## EuMnBi2 [I4/mmm]
r²SCAN+rVV10 results
remark: metallic, and in good metals electrons carry most of the heat
θD: 191 K
minimum phonon thermal conductivity: 0.39 W/mK

## trirutile CoSb2O6
B3LYP results
θD: 575 K

## zincblende InSb
HSEsol results
θD: 215 K
lab value: Debye temperature 202 K

## KF [Fm-3m]
HSEsol results
θD: 337 K
lab value: Debye temperature 335 K

## Cs2CuCl4 [Pnma]
r²SCAN0 results
θD: 121 K